First-principles data

Nb$_2$Rh$_2$InSb in I$\bar{4}$2d by HSE06 + SOC → undoped Seebeck coefficient with scattering by density of states (600 K) 95 μV/K, undoped Seebeck coefficient with scattering by density of states (900 K) 53 μV/K